First-principles data

La2CuGaS5 (Cmc2_1) | r2SCAN | unit-cell volume (Z = 4) 782.6 Å³ | volume per atom 21.74 Å³
AlGe3N5 (C2/m) | r2SCAN | cell volume (36 atoms) 463.7 Å³
NaBeF3 (P212121) | r2SCAN+rVV10 | conventional cell volume (Z = 4) 226.2 Å³
ordered ZnSe0.5Te0.5 (P3m1) | PET-OMat-S (machine-learned potential) | volume of the conventional unit cell 106.4 Å³ | number of atoms in the cell 4
LaHg2 (P6/mmm) | LDA | unit-cell volume (3 atoms) 73.51 Å³ | volume per atom 24.50 Å³
AlPO4 (P21) | MACE-MPA-0 (machine-learned potential) | volume of the unit cell (Z = 2) 196.5 Å³
HgZn3Te4 (P3m1) | PET-OMAD-S (machine-learned potential) | conventional cell volume 236.9 Å³ | number of formula units Z 1
PdTe6Br2 (P-1) | r2SCAN+rVV10 | cell volume 273.3 Å³ | number of atoms in the cell 9
BaSrCu2O4 (P4/mmm) | r2SCAN | unit cell volume 112.7 Å³ | number of formula units Z 1 | volume per atom 14.09 Å³
Pt2MnSi (Pmmm) | r2SCAN | unit-cell volume (4 atoms) 58.24 Å³ | volume per atom 14.56 Å³
Ni8SnGeSi6 (Amm2) | WC | conventional cell volume 392.5 Å³ | number of formula units Z 2
ZnGeO3 (C2/m) | MACE-MPA-0 (machine-learned potential) | unit cell volume (20 atoms) 221.1 Å³ | volume per atom 11.06 Å³
lautite (CuAsS) (Pnma) | PBEsol | volume of the unit cell 227.2 Å³ | number of atoms in the cell 12
La2MgIrO6 (P2_1/c) | PBEsol | unit cell volume (Z = 2) 244.4 Å³
ZrNbCN (I4_1md) | PBE | volume of the conventional unit cell 189.7 Å³ | number of atoms in the cell 16
Ti2AlN MAX phase | revPBE | cell volume (Z = 2) 107.4 Å³